Calculated properties

r2SCAN and r2SCAN+rVV10 gives KTlCl4 [I41/a] a static dielectric constant ε_0 of 8.4.
r2SCAN + spin-orbit coupling gives Al5C3N [P63/mmc] an undoped Seebeck coefficient at 900 K in the density-of-states scattering model of -1018 μV/K.
r2SCAN gives Sr3Ni7B2 (strontium nickel boride) [R-3m, no. 166] a (ρλ)_max (worst transport axis) of 53.6 ×10⁻¹⁶ Ω m².
r2SCAN predicts that OSZn2 [I-42d, no. 122] has a piezoelectric stress coefficient e_33 maximized over crystal orientation of 0.49 C/m2, a max. longitudinal piezo coefficient d of 4.2 pC/N, a maximum shear piezoelectric charge constant of 7.8 pC/N, a magnitude of the hydrostatic piezoelectric coefficient d_h of 0.0 pC/N, a maximum longitudinal piezoelectric voltage coefficient of 47.6 mV m/N and a highest thickness coupling coefficient k_t² of 1.5 %.
HSE06 gives B18CScSi4 [C2/m, no. 12] a computed direct gap E_g^dir of 1.74 eV and a bandgap calculated with spin–orbit coupling (SOC) of 1.64 eV.
r2SCAN gives alpha-Zr [P63/mmc] an ε_2 at 3 eV excluding the intraband (Drude) term of 16 and an ε_2 at 5 eV excluding the intraband (Drude) term of 8.2.
r2SCAN shifted to the HSE06 gap predicts that LiBaMoN3 (lithium barium molybdenum nitride) [Cmcm, no. 63] has a computed absorption onset energy minus bandgap of 0.29 eV, a direct optical absorption onset E_onset at 10 μm⁻¹ of 2.00 eV, a direct absorption coefficient at 589 nm of 13 per μm and an ideal solar cell efficiency for a 0.5 μm thick absorber with direct absorption only of 22.9 %.
r2SCAN predicts that Ca4SiP [I41/amd] has a Re ε_r at 633 nm wavelength of 7.6 and an imaginary dielectric function ε_2(633 nm) of 3.9.
PET-OMat-S (machine-learned potential) gives PtCo3Al4 intermetallic [P4/mmm, no. 123] a volume of 12.4 Å³/atom.
HSE06 + spin-orbit coupling gives free carriers (electrons) in KC3O5N4H [P-1, no. 2] (remark: The electrons are so heavy that they may hop rather than move in bands, which the calculation assumes) a maximum PF/τ at 300 K of 4.8 ×10¹⁰ W/(m K² s), a maximum PF/τ at 600 K of 3.5 ×10¹⁰ W/(m K² s) and a maximum PF/τ at 900 K of 2.6 ×10¹⁰ W/(m K² s).
r2SCAN predicts that Sr2Mg12In7 intermetallic [P-3, no. 147] has a formation enthalpy of -0.21 eV/atom.
r2SCAN+rVV10 predicts that KSn3Br7 (potassium tin bromide) [C2/m, no. 12] has a hole effective mass along b of 0.61 m_e, an effective mass of holes in a direction inclined at 9° to [101] of 0.80 m_e and an effective mass of holes in a direction inclined at 7° to [10−1] of 3.8 m_e.